formula  symmetry  functional  remark  result
tetragonal Rh4O3  No. 115  r²SCAN  -  formation energy -0.55 eV/atom
hexagonal Ti2Sn  No. 194  r²SCAN  -  unscreened plasma energy of free electrons 1.64 eV; least unscreened plasma energy over polarisations 1.21 eV; lowest plasmon 17.13 eV; sunlight absorbed by an opaque piece 45 %; daylight through a 10 nm film 24 %; width of hyperbolic range 0.00 eV
monoclinic Na5GaSn2  No. 11  r²SCAN  -  nearest neighbours (Ga–Sn) 2.52 Å; nearest neighbours (Na–Sn) 3.08 Å
tetragonal zirconia-type ZrO2(001)–Sn(100) interface  -  r2SCAN+rVV10  this method failed a lab check: a work of adhesion's change between two substrates  work of separation 0.460 J/m²; work of adhesion (at most twice the metal's surface energy) 0.459 J/m²; contact angle 103 degrees
monoclinic ZnMoF5  No. 14  r2SCAN+U  -  mean spins with what they induce (Mo) 3 μB
CaAl4O7  C2/c  GW (G₀W₀@r2SCAN)  -  calculated band gap 7.25 eV
rhombohedral Cu2NiMn3O8  No. 166  r2SCAN+U  -  rms displacement at 298 K (Cu, c) 0.085 Å; rms displacement at 298 K (Cu, perpendicular to c) 0.086 Å; rms displacement at 298 K (Ni, c) 0.060 Å; rms displacement at 298 K (Ni, perpendicular to c) 0.072 Å; rms displacement at 298 K (Mn, c) 0.064 Å; rms displacement at 298 K (Mn, perpendicular to c) 0.061 Å
triclinic C13H18N4O3S  No. 2  r2SCAN+rVV10  -  nearest neighbours (H–N) 1.02 Å; nearest neighbours (C–H) 1.08 Å; nearest neighbours (C–O) 1.22 Å; nearest neighbours (C–N) 1.33 Å; nearest neighbours (C–C) 1.38 Å; nearest neighbours (C–S) 1.69 Å